Formula, Symmetry, expt., Functional, Bulk modulus [GPa]
LaCo2Ga9, "P6/mmm, No. 191", -, DFT (r2SCAN), 97
ZrFeAl, "Imma, No. 74", -, DFT (r2SCAN), 119
CaLaRh4, "F-43m, No. 216", -, DFT (r2SCAN), 141
Ca5AgAu4, "P4/mmm, No. 123", -, DFT (r2SCAN), 52
BaLaAu, "I4mm, No. 107", -, DFT (r2SCAN), 31
Rb3NpO4(OH)2·3H2O, C2/c, -, DFT (r2SCAN), 28
CuMn2Te6, "Pbca, No. 61", -, DFT (r2SCAN), 45
SrPO3, "I4/mmm, No. 139", -, DFT-PBEsol, 176
BaV2SbO8, P-3, -, r²SCAN+U, 30
MoAgAsS, P63mc, -, DFT (r2SCAN), 99
CoIr, "I41/amd, No. 141", -, DFT (r2SCAN), 266
Hf2NbGa, Cmcm, -, PET-OMat-S (machine-learned potential), 121
Ca2In8Ga, "P4/mmm, No. 123", -, DFT (r2SCAN), 43
Zr5W4, "I4/mmm, No. 139", -, PET-OMAD-S (machine-learned potential), 128
Fe3CoNi6, "P21/m, No. 11", -, MEAM (force field), 181
Fe3Co3Si2, "R3m, No. 160", -, DFT (r2SCAN), 241
SrCo2V2O8 (strontium cobalt vanadate), "I41cd, No. 110", -, r²SCAN+U, 94
HgTe, P3221, HgTe (F-43m): bulk modulus = 47.59 GPa, r²SCAN+rVV10, 27
Zn2MoO4(TeO3), "P21, No. 4", -, DFT (r2SCAN), 51
Na4CuNCl2, Immm, -, DFT-PBEsol, 32
Y2MgSe4, "Fd-3m, No. 227", -, r²SCAN+rVV10, 58
Zr2Ti3Ge4, "P21/c, No. 14", -, SevenNet-0 (machine-learned potential), 118
ordered PbSe0.25Te0.25S0.5, "Cmmm, No. 65", -, DFT-PBEsol, 54
Sr2FeRhO6, "Fm-3m, No. 225", -, r²SCAN+U, 172